Pt2CuAl intermetallic (I-4m2, No. 119)
functional: PBEsol
volume of the unit cell: 110.9 Å³
number of formula units Z: 2

LaMo2Al20 (Fd-3m)
functional: r2SCAN
conventional cell volume (Z = 8): 3095 Å³
volume per atom: 16.82 Å³

lithium zirconium rhodium germanide LiZrRhGe (F-43m, No. 216)
functional: MS2
unit-cell volume (Z = 4): 239.1 Å³

SrPb2SnTe3S (Pm, No. 6)
functional: PET-OMAD-S (machine-learned potential)
unit cell volume (Z = 1): 257.0 Å³

Na2RuSbO6 (R-3, No. 148)
functional: HSE06
unit cell volume (hexagonal axes): 760.2 Å³
number of formula units Z: 6
volume per atom: 12.67 Å³

Ca16Hf15TeO48 (P1, No. 1)
functional: r2SCAN
unit-cell volume (80 atoms): 1027 Å³

MgZnSe2 (P3m1)
functional: PBEsol+D3
volume of the conventional unit cell (4 atoms): 96.41 Å³
volume per atom: 24.10 Å³

gallium aluminum arsenide GaAl4As5 (I-4, No. 82)
functional: r2SCAN+rVV10
unit cell volume: 453.8 Å³
number of formula units Z: 2
volume per atom: 22.69 Å³

YbAgRuSi2 (F222)
functional: r2SCAN-L
cell volume V: 348.0 Å³
number of atoms in the cell: 20

AgIn (P-6m2)
functional: PBEsol
conventional cell volume: 39.85 Å³
number of atoms in the cell: 2
volume per atom: 19.93 Å³

C2H8NNaO6P2 (P-1, No. 2)
functional: r2SCAN+rVV10
volume of the unit cell (Z = 2): 370.4 Å³

erbium tungsten molybdenum oxide Er8WMo7O24 (P1, No. 1)
functional: r2SCAN+U
unit cell volume: 971.2 Å³
number of atoms in the cell: 80

zirconium titanium sulfide ZrTiS4 (I-4m2, No. 119)
functional: PBE
conventional cell volume: 267.8 Å³
number of formula units Z: 2

strontium tin sulfide SrSnS2 (P21/c, No. 14)
functional: r2SCAN
unit-cell volume: 426.7 Å³
number of formula units Z: 4
volume per atom: 26.67 Å³

chalcopyrite LiInTe2
functional: revPBE+D3
volume of the conventional unit cell (16 atoms): 501.4 Å³

MoSSe (P-3m1, No. 164)
functional: LDA
conventional cell volume: 109.4 Å³
number of formula units Z: 2
volume per atom: 18.24 Å³